CsB2F8 [#12] was studied in HSE06, where its maximum absolute site-projected moment within F spheres equals 0.40 μ_B.